First-principles data

| Crystal | Symmetry | System | Method | Computed band gap E_g [eV] | lab value |
|---|---|---|---|---|---|
| Ba2AuIn3 | Cm | - | r²SCAN | 0.00 | - |
| Be3ZnS3Se | P3m1 | - | HSE06 | 4.07 | - |
| orthorhombic LaCuHfS4 | Imma | - | r2SCAN+D3(BJ)-ATM | 0.54 | - |
| WMoC2 | Imm2 | (100) surface, 7.2 Å film | HSE06 | 0.00 | bulk WMoC2 (hexagonal, P-6m2): band gap 0 eV (a metal, no gap) |
| Mn2As3P5 | P1 | - | HSE06 | 1.16 | - |
| triclinic Mo3(P2O7)2 | P1 | - | r2SCAN+U | 3.31 | - |
| NaUGeO5 | C2/c | - | HSE06 | 3.91 | - |
| rhombohedral In6GaN7 | R3 | +2.4% uniaxial strain along [1-100] | N12 | 0.00 | - |
| monoclinic vanadyl phosphate | P2_1/c | - | r²SCAN | 1.99 | - |
| 24R-SiC | R3m | - | r²SCAN | 2.09 | band gap 2.73 eV (24R, 8 K, exciton energy gap) |
| rhombohedral Sr3Pb(CO3)4 | R32 | - | HSE06 | 5.65 | - |
| tetragonal Cs2NpBr5Cl | I4mm | - | r2SCAN+U | 2.29 | - |
| tetragonal Cs3In2Cl7 | I4/mmm | - | HSE06 | 0.00 | - |
| K2AuBi | Cmcm | - | HSE06 | 1.45 | - |
| CoRh9Ir2 | P4/mmm | - | HSE06 | 0.00 | - |
| orthorhombic Ba3ZnO4 | Amm2 | - | GW (G0W0 from r2SCAN) | 2.78 | - |
| rhombohedral CdZn3SnO6 | R3m | - | BEEF-vdW | 0.00 | - |
| rhombohedral Ba2AgTaO5 | R3 | - | r²SCAN | 2.47 | - |
| hexagonal Ba2Al2I | P6_3/mmc | - | HSE06 | 0.00 | - |
| orthorhombic HfV2TaC4 | Pmm2 | on the lattice of TiV2TaC4 | SOGGA | 0.00 | - |
| tetragonal CuHg2AlSe4 | I-4 | - | HSE06 | 0.83 | - |
| CaGeSeO6 | P312 | (11-20) surface, 7.3 Å film | LDA | 2.09 | - |
| rhombohedral TlCO3 | R-3 | - | HSE06 | 3.03 | - |
| trigonal B3NP2 | P3m1 | - | B3LYP | 2.52 | - |